Computed values

## Cd2ZnTe3 (33-1) surface [Cc, monoclinic], Cd2ZnTe3-terminated, with Cd2ZnTe3 beneath, from the bulk band edges
DFT-HSE06 results
surface electron affinity: 4.0 eV

## Dy3GaS6 (110) surface [Cmc2_1, orthorhombic], S-terminated, with Dy, S and S beneath, from the bulk band edges
DFT-r2SCAN results
remark: 4f levels left out
surface electron affinity: 3.6 eV

## SnIr2S5 (001) surface [P2/m, monoclinic], S-terminated, with Sn beneath, from the bulk band edges
r²SCAN+rVV10 results
surface electron affinity: 5.2 eV

## BiB2O4F (10-10) surface [P3_2, trigonal], O-terminated, with BiF (out of BiF2) and B beneath, from the bulk band edges
DFT-r2SCAN results
surface electron affinity: 2.7 eV

## NiAs-type barium oxide (10-10) surface, 9.7 Å film
mBEEF results
surface electron affinity: 0.9 eV
experiment: BaO (Fm-3m): surface electron affinity 0.57 eV

## Ba4P2O (110) surface [Cmce, orthorhombic], Ba-terminated, with Ba and P beneath, from the bulk band edges
r²SCAN+rVV10 results
surface electron affinity: 1.3 eV

## Ba2InGaO5 (110) surface [Imma, orthorhombic], terminated by half a layer of InO, with Ba beneath, from the bulk band edges
DFT-HSE06 results
surface electron affinity: 1.8 eV

## Sr3YFeO6 (10-11) surface [R-3c, rhombohedral], terminated by half a layer of Fe, with O beneath, from the bulk band edges
r²SCAN+U results
surface electron affinity: 2.4 eV

## ZnMnAl4Se8 [P-4], (001) surface, ending in half a plane of Al over 2 Se and MnAl, from the bulk band edges
DFT-HSE06 results
surface electron affinity: 4.4 eV

## Dy2ZrS5 (001) surface [Pnma, orthorhombic], S-terminated, with 3 S beneath, from the bulk band edges
DFT-r2SCAN results
remark: 4f levels left out
surface electron affinity: 4.7 eV

## LiBeAs (100) surface [P4/nmm, tetragonal], terminated by half a layer of LiBeAs, with LiBeAs beneath, from the bulk band edges
DFT-r2SCAN results
surface electron affinity: 3.0 eV

## Rb2Se5 (100) surface [P2_12_12_1, orthorhombic], terminated by half a layer of Se, with Rb beneath, from the bulk band edges
DFT-HSE06 results
surface electron affinity: 3.3 eV

## Cu2SiSeS2 (010) surface [Imm2, orthorhombic], Cu-terminated, with S beneath, from the bulk band edges
DFT-HSE06 results
surface electron affinity: 4.0 eV

## MgZn7O8 (10-10) surface [P3m1, trigonal], MgZnO2-terminated, with Zn2O2 beneath, from the bulk band edges
DFT-HSE06 results
surface electron affinity: 3.7 eV

## LaCrO3 (lanthanum chromite) [R-3c, rhombohedral], (10-14) slab, O-terminated, with LaCrO beneath, from the bulk band edges
DFT-HSE06 results
surface electron affinity: 1.9 eV

## KAu(SO4)2 (110) surface [C2/c, monoclinic], K-terminated, with 2 O beneath, from the bulk band edges
DFT-r2SCAN results
surface electron affinity: 4.4 eV